DFT results

| formula | space group | system | functional | E$_{vac}$ − E$_F$ [eV] |
|---|---|---|---|---|
| Pt$_3$Ni | Cmmm, orthorhombic | (001) surface plane, terminated by half a plane of NiPt over 2 Pt | r2SCAN | 5.12 |